According to r²SCAN+rVV10, aluminum silicon oxynitride glass (Al0.89Si0.11O0.745N0.54) (remark: a learned potential made the glass) has a mass density (ρ) of 3.087 g cm⁻³, a Young's modulus of elasticity of 188.047 GPa, an average number of nearest neighbors per cation of 4.242, an average bond length d_avg of 1.829 Å and an energy of formation ΔE_f of -2.344 eV/atom.

According to r²SCAN, the Y-Ag-Al compound Y6AgAl3 (P21/m) has a ρλ along the worst axis of 50.9 ×10⁻¹⁶ Ω m² and a spin polarisation of the current of -8 %.

According to r²SCAN, the Sr-Au-Zn compound SrAu9Zn3 (C2/m) has an interband imaginary permittivity ε″ at 3 eV of 6.0 and an interband imaginary permittivity ε″ at 5 eV of 4.9.

At the r²SCAN level, CsZnSbBr4Cl2 (C2) shows an E_form of -1.27 eV/atom.

At the HSE06 level, the holmium zirconium oxide Ho4Zr3O12 (P-1) (remark: 4f levels left out) shows a theoretical band gap of 5.83 eV.

According to HSE06, KH2PO4 (Cc) has a theoretical direct gap E_g^dir of 7.20 eV and a theoretical E_g^SOC of 7.20 eV. In the lab, KH2PO4 (I-42d) shows a band gap of 7.0 eV (298 K).

At the r²SCAN level, the Ca-Zn-Al compound CaZn7Al5 (Imm2) shows an interband imaginary permittivity ε″ at 3 eV of 14 and an interband imaginary permittivity ε″ at 5 eV of 2.8.

At the r²SCAN level, TiNb3Ga2C2 (P3m1) shows a real part of the dielectric function at 633 nm of 5.9 and a dielectric loss factor ε″ at 633 nm wavelength of 18.

At the r²SCAN level, the Co-Ir-Al compound CoIrAl2 (P4/mmm) shows a real part of the dielectric function at 633 nm of 2.1 and a dielectric loss factor ε″ at 633 nm wavelength of 16.

According to r²SCAN, a neutral Pd vacancy in CaPdF4 (I4/mcm) (Pd-rich) has a defect formation enthalpy ΔH_f of 2.53 eV.

According to r²SCAN+U shifted to the HSE06 gap, BaNi2(AsO4)2 (R-3) has a refractive index at 589 nm (E ⊥ c) of 1.87 and a refractive index along the c axis at 589 nm of 1.85.

At the r²SCAN+rVV10 level, Ge2P2S6 (Pc) (at T = 300 K) shows a third-order anharmonic force in classically sampled thermal configurations as a percent of the harmonic force of 16, a 4ph percentage of the scattering rate of heat-carrying modes of 9 and a coherences' conductivity κ_C as a percentage of total lattice thermal conductivity of 11.

At the r²SCAN+rVV10 level, Fm-3m Ac(111) on F-43m BAs(111)A, fit 2 (remark: this method failed a lab check: work of separation) shows a W_sep of 3.36 J/m².

According to r²SCAN, LaAcO2(O2) (Cm) has a bulk elastic modulus of 121 GPa.

According to r²SCAN, the Ti-Pd-Sn compound Ti2PdSn (I4/mmm) has a bare intraband plasma frequency ħω_p of 4.53 eV, a lowest of the three principal unscreened plasma energies of 2.86 eV, a position of the lowest plasmon resonance of 15.29 eV, a solar absorptance of an opaque sample of 45 %, a fraction of daylight transmitted by a 10-nm-thick film of 28 % and a spectral extent of optical hyperbolicity of 0.00 eV.

At the HSE06+D3 level, C2N2S (Cmce) (in the unit cell of C2N2Se) shows an average electron effective mass of 1.46 m_e.

According to r²SCAN+U+rVV10 shifted to the HSE06 gap, the thallium silver iron bromide TlAgFeBr4 (I-4) has a refractive index at 589 nm (E ⊥ c) of 2.03 and a refractive index along the c axis at 589 nm of 1.88.

At the r²SCAN+rVV10 shifted to the HSE06 gap level, the radium iron selenide RaFe2Se4 (I4/m) shows a theoretical absorption onset energy minus bandgap of 0.34 eV, a direct absorption onset at α = 10 μm⁻¹ of 2.26 eV, a 589 nm absorption coefficient due to k-conserving transitions of 0.00 per μm and a photovoltaic efficiency limit of a 0.5 μm film from direct optical transitions of 14.8 %.

According to r²SCAN+rVV10, the P63/mmc AuSn(0001)/P-3m1 Ge2Sb2Te5(0001) interface has a d_min (film–substrate) of 2.96 Å and an interface dipole (ID) of 0.24 eV.

According to r²SCAN with HSE06 band edges, the Ga2AsP(001)/ZrC interface (remark: this method failed a lab check: a barrier's change between two contacts on one III–V crystal; this method failed a lab check: a barrier's change between two nitrides or other such compounds on Si or Ge) has an n-type SBH of 0.87 eV and a p-type SBH of 0.94 eV.

According to PET-OMat-S (machine-learned potential), KRbCd2Ru2Cl12 (C2) has a mean atomic volume of 30.2 Å³/atom.

At the r²SCAN + spin-orbit coupling level, holes in K3Ta3O6(BO3)2 (P-62m) (remark: The holes are so heavy that they may hop rather than move in bands, which the calculation assumes) shows a S at carrier concentration 1e+18 cm⁻³ and T = 600 K of 824 μV K⁻¹, a S at carrier concentration 1e+19 cm⁻³ and T = 600 K of 626 μV K⁻¹, a S at carrier concentration 1e+20 cm⁻³ and T = 600 K of 427 μV K⁻¹ and a S at carrier concentration 1e+21 cm⁻³ and T = 600 K of 230 μV K⁻¹.

According to r²SCAN, Co3Si5P (P-3m1) has a net spin moment of 0.00 μB per atom.

According to r²SCAN, PtAu5 (Cmmm) has a real part of the dielectric function at 633 nm of -9.6 and a dielectric loss factor ε″ at 633 nm wavelength of 14.

At the r²SCAN level, the silver zinc gallium sulfide AgZn3GaS5 (P1) shows a bulk elastic modulus of 74 GPa.

At the HSE06 level, a pair made of an aluminum atom occupying a zirconium lattice site and a lanthanum atom occupying a zirconium lattice site in monoclinic ZrO2 shows a binding energy E_b (positive means attraction) for E_F at midgap of 0.39 eV and a binding energy E_b (positive means attraction) for E_F at the CBM of 0.39 eV.

According to PBE+D3, sillenite Bi12GeO20 has an E_form of -1.33 eV/atom.

According to r²SCAN+D3(BJ), a bromine atom occupying a tellurium lattice site (site 7 of 7) in Bi3Sb3Se2Te7 (P3m1) (substitution level 1/21) has an a of 4.309 Å, a lattice constant c of 30.37 Å, a mean dopant–neighbour distance over the 6 closest atoms of 3.283 Å and a relative change in volume per atom of 0.107 %.

At the r²SCAN level, the Nb-Pt compound NbPt (P4/nmm) shows an E_form of -0.59 eV/atom.

According to r²SCAN with HSE06 band edges, Li on Zn's site in ZnWO3F2 (Cmcm) (remark: further charges may be stable) has an acceptor ionization energy (0/-) of 1.37 eV and an E_c − ε(0/-) of 3.67 eV.

According to HSE06 + spin-orbit coupling, holes in Ag3TaS4 (P-43m) has a S at carrier concentration 1e+18 cm⁻³ and T = 900 K of 738 μV K⁻¹, a S at carrier concentration 1e+19 cm⁻³ and T = 900 K of 540 μV K⁻¹, a S at carrier concentration 1e+20 cm⁻³ and T = 900 K of 344 μV K⁻¹ and a S at carrier concentration 1e+21 cm⁻³ and T = 900 K of 156 μV K⁻¹.

At the r²SCAN level, Ca5Al2Si2N8 (Pbcn) shows an average volume of calcium atoms by Bader partitioning of 12.3 Å^3, an average volume of aluminum atoms by Bader partitioning of 3.9 Å^3, an average volume of silicon atoms by Bader partitioning of 3.4 Å^3 and an average volume of nitrogen atoms by Bader partitioning of 17.9 Å^3.